Mo-Ir-Ni compound Mo$_3$Ir$_2$Ni [P$\bar{6}$m2] by DFT (PBEsol) → lowest optical phonon frequency at Γ (imaginary shown as negative) 63.70 cm-1
scandium aluminum nitride Sc$_3$Al$_2$N$_5$ [R$\bar{3}$m], under biaxial strain of +3% in the (0001) plane by HSE06 hybrid DFT → lowest optical phonon frequency at Γ (imaginary shown as negative) 118.7 cm-1
NbTaS$_3$Te [P3m1] by HSE06+D3(BJ) → lowest optical phonon frequency at Γ (imaginary shown as negative) 14.31 cm-1
sodium silver aluminum fluoride NaAg$_2$AlF$_6$ [R$\bar{3}$] by PET-MAD-S 1.6+D3(BJ) (machine-learned potential) → lowest optical phonon frequency at Γ (imaginary shown as negative) -26.17 cm-1
BaSi2 [P6/mmm], +1% uniaxial strain along [11-20] by DFT (PBEsol) → lowest optical phonon frequency at Γ (imaginary shown as negative) -75.84 cm-1
CaSnSe2 [P4/mmm] by DFT (PBEsol) → lowest optical phonon frequency at Γ (imaginary shown as negative) 54.59 cm-1
La-Ir-Ga compound LaIrGa$_5$ [P4/mmm], lattice fixed to that of LaCoGa$_5$ by HSE06 hybrid DFT → lowest optical phonon frequency at Γ (imaginary shown as negative) 80.53 cm-1
Pb$_4$SSe$_2$Te [R3m], at 3 gigapascals by PET-OMAD-S (machine-learned potential) → lowest optical phonon frequency at Γ (imaginary shown as negative) 42.06 cm-1
ScAlN2 [P3m1], -2.25% uniaxial strain along [11-20] by DFT (PBEsol) → lowest optical phonon frequency at Γ (imaginary shown as negative) 195.2 cm-1, κ$_l$,avg (300 K) 71.56 W/mK, lattice contribution to the thermal conductivity normal to the c axis at room temperature 79.04 W/mK, κ$_L$ along the c axis at room temperature 56.61 W/mK, mean κ$_{lat}$ of the monoisotopic crystal at room temperature 71.60 W/mK
Na4InI5 [Immm] by PET-MAD-S 1.6 (machine-learned potential) → lowest optical phonon frequency at Γ (imaginary shown as negative) 24.80 cm-1
MgO [P3m1] by r2SCAN meta-GGA → lowest optical phonon frequency at Γ (imaginary shown as negative) 87.97 cm-1
rhombohedral Sb [R$\bar{3}$m], +3.38% shear deformation between [1$\bar{1}$00] and [0001] by optB88-vdW → lowest optical phonon frequency at Γ (imaginary shown as negative) 100.6 cm-1
stannite-type Cu$_2$CdSnSe$_4$, under biaxial strain of -1.2% in the (100) plane by r2SCAN meta-GGA → lowest optical phonon frequency at Γ (imaginary shown as negative) 45.48 cm-1
Y-Pd-Cu compound YPdCu$_4$ [R3m] by DFT (PBEsol) → lowest optical phonon frequency at Γ (imaginary shown as negative) 87.62 cm-1
MnAlSi [I4/mmm] by PET-OMat-S (machine-learned potential) → lowest optical phonon frequency at Γ (imaginary shown as negative) 122.3 cm-1
In$_5$Ga$_2$P$_5$As$_2$ [R3m], at 1 gigapascals by HSE06 hybrid DFT → lowest optical phonon frequency at Γ (imaginary shown as negative) 31.61 cm-1
V-Ru-Ni compound VRuNi$_2$ [P4/mmm] by SOGGA → lowest optical phonon frequency at Γ (imaginary shown as negative) 167.0 cm-1
CdZn$_3$SSe$_3$ [P3m1] by DFT (PBEsol) → lowest optical phonon frequency at Γ (imaginary shown as negative) 33.08 cm-1
indium gallium nitride In$_4$GaN$_5$ [R$\bar{3}$m] by MACE-MPA-0 (machine-learned potential) → lowest optical phonon frequency at Γ (imaginary shown as negative) 45.06 cm-1
L21 Co$_2$FeSi by DFT (PBEsol) → lowest optical phonon frequency at Γ (imaginary shown as negative) 233.2 cm-1
InGa2AsBi2 [I-4m2] by DFT (PBEsol) (remark: metallic, and in good metals electrons carry most of the heat; the lattice part leaves out scattering by electrons, so may be too high) → lowest optical phonon frequency at Γ (imaginary shown as negative) 15.96 cm-1, κ$_l$,avg (300 K) 2.484 W/mK, lattice contribution to the thermal conductivity normal to the c axis at room temperature 2.799 W/mK, mean κ$_{lat}$ of the monoisotopic crystal at room temperature 2.490 W/mK
InO [I4/mmm] by PET-OMAD-S (machine-learned potential) → lowest optical phonon frequency at Γ (imaginary shown as negative) 128.8 cm-1
lead hafnium oxide Pb$_3$Hf$_2$O$_7$ [I4/mmm], lattice fixed to that of Ba$_3$Hf$_2$O$_7$ by DFT (PBEsol) → lowest optical phonon frequency at Γ (imaginary shown as negative) -109.3 cm-1
In4PAs3 [I-42m] by GFN1-xTB (tight binding) → lowest optical phonon frequency at Γ (imaginary shown as negative) 18.69 cm-1
SrS2 [I4/mcm], at 4.5 GPa by r2SCAN meta-GGA → lowest optical phonon frequency at Γ (imaginary shown as negative) 80.26 cm-1, κ$_l$,avg (300 K) 7.283 W/mK, lattice contribution to the thermal conductivity normal to the c axis at room temperature 7.261 W/mK, κ$_L$ along the c axis at room temperature 7.326 W/mK, mean κ$_{lat}$ of the monoisotopic crystal at room temperature 7.344 W/mK
Hf-Au-Cd compound HfAuCd$_2$ [F$\bar{4}$3m] by r2SCAN meta-GGA → lowest optical phonon frequency at Γ (imaginary shown as negative) 87.84 cm-1
Y-Ni-Au-Zn compound YNiAuZn [R3m] by HISS → lowest optical phonon frequency at Γ (imaginary shown as negative) 90.69 cm-1
rock-salt ScS [Fm$\bar{3}$m], ε = +3.6% along [110], all other strain components zero by DFT-LDA → lowest optical phonon frequency at Γ (imaginary shown as negative) 301.4 cm-1
L12 Ni$_3$Ge, +0.8% uniaxial deformation along [111] by PET-OMat-S (machine-learned potential) → lowest optical phonon frequency at Γ (imaginary shown as negative) 160.4 cm-1
Al-W-Mo compound AlW$_4$Mo$_5$ [P4/mmm] by PET-OMAD-S (machine-learned potential) → lowest optical phonon frequency at Γ (imaginary shown as negative) 53.72 cm-1
V-Mo compound V$_3$Mo$_2$ [R$\bar{3}$m], -1.5% uniaxial deformation along [0001] by r2SCAN meta-GGA → lowest optical phonon frequency at Γ (imaginary shown as negative) 208.4 cm-1
Zn$_7$Se$_2$Te$_5$ [R3m] by r2SCAN meta-GGA → lowest optical phonon frequency at Γ (imaginary shown as negative) 25.31 cm-1